First-principles data

| Compound | Space group | Case | measured | Theory | Remark | Static relative permittivity |
|---|---|---|---|---|---|---|
| K$_{2}$CrO$_{4}$ (potassium chromate) | #62 | - | static permittivity = 7.3 (293 K) | r2SCAN+rVV10 | - | 6 |
| CsHfF$_{5}$ | #12 | - | - | r2SCAN | - | 10 |
| KAsBr6 | R-3 | - | - | r2SCAN+rVV10 | - | 14 |
| Cs$_{2}$SiAs$_{2}$ | #72 | - | - | r2SCAN+rVV10 | - | 9 |
| RbCa(CO$_{3}$)F (rubidium calcium carbonate fluoride) | #187 | - | - | r2SCAN | - | 7 |
| ordered Ga$_{0.5}$Al$_{0.5}$N | #156 | (0001) biaxial strain, ε = +1.6% | - | PBEsol | - | 10 |
| PbGeBr$_{2}$Cl$_{2}$ | #4 | - | - | r2SCAN+rVV10 | - | 25 |
| PI$_{3}$ (phosphorus triiodide) | #173 | - | static permittivity = 3.66 (293 K, at 375 MHz) | r2SCAN+rVV10 | - | 6 |
| ordered Mg$_{0.75}$Cd$_{0.25}$O | #215 | - | - | PBEsol | - | 7 |
| YNiSb | #216 | P = 3 GPa | - | PBEsol | - | 21 |
| Sc$_{3}$IF$_{8}$ | #38 | - | - | r2SCAN | - | 8 |
| TeO3 | R-3c | -4.5% biaxial strain in the (0001) plane | - | PBEsol | doubtful | 14 |
| zinc-blende aluminum phosphide | #216 | -4.5% axial strain in the [110] direction | unstrained AlP (zincblende, F-43m): static permittivity = 9.8 (298 K) | RPBE | - | 10 |